Computed values

DFT (PBEsol) predicts that ZrNb2Fe4Si in R3m has a net magnetic moment μ of 0.0 Bohr magnetons per atom.
vdW-DF-cx gives iron thiogermanate (Fe₂GeS₄) in I-42m, no. 121 a net magnetic moment μ of 0.0 Bohr magnetons per atom.